Calculated properties

According to r²SCAN+U, ScFeMgO$_{4}$ (Imma) has a m$_{e}$* along a of 3.9 m_0 and an electron effective mass along b of 4.6 m_0. According to r²SCAN, GaCsH$_{4}$ (Pnma) has a m$_{e}$* along c of 0.76 m_0, an electron effective mass along b of 0.89 m_0 and a m$_{e}$* along a of 0.97 m_0. According to r²SCAN+rVV10, NpAuCsTe$_{3}$ (Cmcm) has a m$_{e}$* along a of 2.7 m_0, a m$_{e}$* along c of 5.6 m_0 and an electron effective mass along b of 11 m_0. According to r²SCAN, GaHgRbF$_{6}$ (P312) has a m$_{n}$* parallel to the (001) plane of 0.71 m_0 and a m$_{e}$* along c of 1.1 m_0. According to r²SCAN+rVV10, C17H18N4S (P-1) has an effective electron mass at 20° to the b* axis of 1.3 m_0, an electron effective mass along a direction 9° from the reciprocal axis c* of 3.5 m_0 and a conduction-band effective mass at 19° from the a axis of 10 m_0. At the r²SCAN level, U$_{2}$BaLi$_{2}$S$_{7}$ (I4/mmm) shows a m$_{n}$* parallel to the (001) plane of 5.0 m_0 and a m$_{e}$* along c of 27 m_0. At the r²SCAN level, Ca$_{2}$K$_{3}$SbO$_{6}$ (C2/m) shows a m$_{e}$* along a of 0.44 m_0, an electron effective mass along b of 0.47 m_0 and an effective electron mass along c* of 0.49 m_0. According to r²SCAN, MoGaO$_{4}$F (P4/nmm) has a m$_{n}$* parallel to the (001) plane of 1.2 m_0 and a m$_{e}$* along c of 7.8 m_0.